First-principles data

According to HSE, TiPbLiH6 in F-43m, cubic has a magnetic moment of 0.41 μB per formula unit. At the r2SCAN+rVV10 level, Co2TiGe in P42/mmc, tetragonal (remark: another spin order may be lower) shows a magnetic moment of 1.99 μB per formula unit. According to HSE, Sc2CdTl2Te5 in P3m1, trigonal has a magnetic moment of 0.00 μB per formula unit. According to r²SCAN, Co2CeGeN in Cmcm, orthorhombic has a magnetic moment of 0.00 μB per formula unit. According to r²SCAN, Pb2Pd3S2 in Pmmn, orthorhombic has a magnetic moment of 0.00 μB per formula unit. At the HSEsol level, γ-germanium monotelluride in Pnma, orthorhombic shows a magnetic moment of 0.00 μB per formula unit. At the r²SCAN level, Ce3Pt5Si in Imma shows a magnetic moment of 2.42 μB per formula unit. At the r²SCAN level, brownmillerite In2Sr2O5 in Ima2, orthorhombic shows a magnetic moment of 0.00 μB per formula unit. At the r²SCAN level, Ba3Si2O7 in P63/mmc, hexagonal shows a magnetic moment of 0.00 μB per formula unit. At the r2SCAN+U level, Ti4Ni5Ba4O20 in P3m1, trigonal shows a magnetic moment of 0.00 μB per formula unit. According to RPBE+U, europium(II) telluride in Fm-3m, cubic has a magnetic moment of 7.0 μB per formula unit. At the r2SCAN+rVV10 level, Hf4Y2BaS12 in C2/m, monoclinic shows a magnetic moment of 0.00 μB per formula unit. According to r2SCAN+rVV10, In2Rh3Li2 in R-3m, rhombohedral has a magnetic moment of 0.00 μB per formula unit. At the r²SCAN level, Zn23Pd3 in R3m, rhombohedral shows a magnetic moment of 0.00 μB per formula unit. At the r²SCAN level, Co3FeMn in Cm, monoclinic shows a magnetic moment of 11.84 μB per formula unit. According to r²SCAN, Ir2GdB2 in I4/mmm, tetragonal has a magnetic moment of 7.13 μB per formula unit. At the GGA-PBEsol level, SnGe2Si in I-42d, tetragonal shows a magnetic moment of 0.00 μB per formula unit. According to r2SCANh, CuBiSe2 in R-3m, rhombohedral has a magnetic moment of 0.00 μB per formula unit. According to GGA-PBE, SrCaHfMnO6 in Pmmm (remark: another spin order may be lower) has a magnetic moment of 3.0 μB per formula unit. At the r2SCAN+rVV10 level, tungstic oxide in I222, orthorhombic shows a magnetic moment of 0.00 μB per formula unit. At the MGGAC level, ErZrBi in P4/nmm (remark: another spin order may be lower) shows a magnetic moment of 2.70 μB per formula unit. According to HSE, Pr2SeH4 in R-3m, rhombohedral (remark: another spin order may be lower) has a magnetic moment of 4.00 μB per formula unit. At the r²SCAN level, AmCs5O6 in C2/m, monoclinic shows a magnetic moment of 2.00 μB per formula unit. According to WC, Ni7Ge in Fm-3m, cubic has a magnetic moment of 2.43 μB per formula unit.